Calculated properties

LaCu3Ni4O12 [Im-3], (110) surface by r2SCAN meta-GGA => adsorption energy of H2O by r2SCAN -0.93 eV